First-principles data

V2CoNi6 (space group Fmmm, no. 69)
functional: DFT (r2SCAN)
largest spin moment within a sphere: 1.34 μB

GeSc2Te4 (space group R3m)
functional: r2SCAN+rVV10
lowest optical phonon at the zone centre (negative if imaginary): 29.19 cm⁻¹

CoGa2S4 (space group I-42m, no. 121)
functional: DFT (r2SCAN)
highest phonon frequency: 390 cm-1
highest longitudinal phonon frequency at gamma: 387 cm-1
mean phonon frequency: 231 cm-1
Debye temperature of the mean phonon frequency: 444 K
widest phonon gap: 33 cm-1
zero point energy: 43.0 meV/atom

LaRu2Ga2B (space group P4/mmm, no. 123)
functional: DFT (r2SCAN)
mean Bader charge (La): 1.55 e
mean Bader charge (Ru): -0.50 e
mean Bader charge (Ga): -0.09 e
mean Bader charge (B): -0.38 e

SmNiSi2 (space group Cmcm, no. 63)
functional: DFT (r2SCAN)
electron phonon coupling lambda: 0.39
three lowest branches share of lambda: 18 %
superconducting temperature without 4f moments: 0.29 K
superconducting temperature anisotropic without 4f moments: 0.33 K
superconducting temperature by McMillan's formula without 4f moments: 0.34 K
superconducting temperature by Allen and Dynes formula without 4f moments: 0.35 K

Sr2AuAs (space group Fm-3m), holes
functional: r2SCAN + spin-orbit coupling
remark: The undoped crystal's own electrons and holes change the coefficient by 10 μV/K or more up to 10¹⁸ per cm³ at 600 K and up to 10¹⁹ at 900 K, and the second set's often at heavier doping and lower temperature too. Those values hang on the gap, and on giving electrons and holes the same relaxation time. r2SCAN usually makes a gap too narrow. HSE06 gives these bands a gap of 0.72 eV
highest power factor over relaxation time (with a coefficient of at least 100 microvolt per K, 300 K): 15 ×10¹⁰ W/(m K² s)

CsCO2F (space group P21/m, no. 11)
functional: DFT (r2SCAN)
hole mass (at 4° from a): 16 m_e
hole mass (along b): 17 m_e

Cs3VO2S2 (space group Imm2, no. 44)
functional: r2SCAN+rVV10
hole mass (along b): 1.6 m_e
hole mass (along c): 3.5 m_e
hole mass (along a): 4.8 m_e

RbAuZrS3 (space group P21/m, no. 11)
functional: r2SCAN+rVV10 shifted to the HSE06 gap
calculated onset above band gap: 0.04 eV
onset of direct absorption at 10 per μm: 0.72 eV
direct absorption at 589 nm: 14 per μm
efficiency of an ideal solar cell 0.5 μm thick by direct absorption: 16.0 %

MnRuGe (space group P63/mmc)
functional: PBEsol+DMFT
largest lasting moment of a d shell in the paramagnet: 3.078 μB
largest instantaneous moment of a d shell: 3.332 μB

TbGa3 (space group Pm-3m, no. 221)
functional: DFT (r2SCAN)
electrons per atom (filled shells, Tb 5d): 2.6
band centre from the Fermi level (filled shells, Tb 5d): -2.69 eV
electrons per atom (filled shells, Ga 4s): 1.1
band centre from the Fermi level (filled shells, Ga 4s): -6.05 eV
electrons per atom (filled shells, Ga 4p): 1.9
band centre from the Fermi level (filled shells, Ga 4p): -3.18 eV

amorphous ZrSiO4, electrons trapped by the film itself, mean over sites
functional: DFT (r2SCAN)
remark: the same calculation in HSE06 failed its lab check; a learned potential made the glass
transition level above valence band (0/-1): 4.13 eV
transition level above valence band (-1/-2): 4.35 eV
transition level above valence band (0/-2): 4.24 eV

Ag3TeSe (space group R32, no. 155)
functional: DFT (r2SCAN)
sunlight absorbed by an opaque piece: 61 %
width of hyperbolic range: 0.69 eV
mean interband ε2 from 800 to 2500 nm: 24

HfTiW (space group Imma, no. 74)
functional: DFT (r2SCAN)
field gradient Vzz (Hf): 8.68 ×10²¹ V/m²
field gradient's asymmetry (Hf): 0.60
quadrupole coupling size (Hf): 707 MHz
highest NQR line (Hf): 146 MHz
field gradient Vzz (Ti): 2.29 ×10²¹ V/m²
field gradient's asymmetry (Ti): 1

Cs4TlPb3F12 (space group Im-3m)
functional: DFT (r2SCAN)
volume: 22.2 Å³/atom

AgCrSnSe3 (space group Cmcm, no. 63)
functional: DFT (r2SCAN)
field gradient Vzz (Ag): -14.9 ×10²¹ V/m²
field gradient's asymmetry (Ag): 0.05
field gradient Vzz (Cr): 5.43 ×10²¹ V/m²
field gradient's asymmetry (Cr): 0.19
quadrupole coupling size (Cr): 19.7 MHz
highest NQR line (Cr): 9.91 MHz

BaMg2Sb2 (space group P-3m1, no. 164)
functional: HSE06 + spin-orbit coupling
undoped Seebeck coefficient (a, 600 K): -296 μV/K
undoped Seebeck coefficient (a, 900 K): -244 μV/K
undoped Seebeck coefficient (c, 600 K): 631 μV/K
undoped Seebeck coefficient (c, 900 K): 490 μV/K

Ba2Pd3PtIn4 (space group P-4m2, no. 115)
functional: DFT (r2SCAN)
interband ε2 (3 eV): 6.6
interband ε2 (5 eV): 4.7

Co3Mn3Sb2O16 (space group P1, no. 1)
functional: hybrid DFT (HSE06)
calculated band gap: 2.58 eV

RhSn2 (space group Cmce, no. 64), neutral V_Sn, site 8f at 0 0.16 0.66, Sn-rich
functional: DFT (r2SCAN)
unrelaxed formation energy: 2.34 eV
change of net moment: 0.0 μB

β-CsBiS2 (space group P21/c, no. 14)
functional: r2SCAN+rVV10 and r2SCAN
electron Frohlich coupling: 2.80
electron polaron binding: 59 meV
hole Frohlich coupling: 3.91
hole polaron binding: 86 meV
hole polaron mass: 3.6 m_e

FrSnS3 (space group P-1, no. 2)
functional: r2SCAN + spin-orbit coupling
valence spin splitting: 0.00 meV
valence spin splitting coefficient α: 0.00 eV Å
conduction spin splitting: 0.00 meV
conduction spin splitting coefficient α: 0.00 eV Å

YbNb(BO3)2 (space group R-3, no. 148)
functional: hybrid DFT (HSE06)
calculated gap of one spin: 5.95 eV

SrCu2O2 (100)/SnNb2O6 (100) junction
functional: r2SCAN+rVV10
work of separation: 0.867 J/m²
shortest distance across: 1.89 Å
interface dipole: -0.0689 eV